According to PBEsol, Ta<sub>2</sub>Pd<sub>4</sub>Ag<sub>2</sub>Hg in Cm has a cell volume (18 atoms) of 286.7 Å³.